Simulation summary

| compound | space group | theory | theoretical smallest direct gap [eV] |
|---|---|---|---|
| Zn2Mo5Te12 | Fmm2 | DFT-HSE06 | 1.12 |
| Gd2O15W4 | P2_1/c, #14 | DFT-HSE06 | 5.51 |